First-principles data

PBE+U run on AgV2SrO6 (space group Cmmm, orthorhombic) finished: unit cell volume (Z = 2) = 229.0 Å³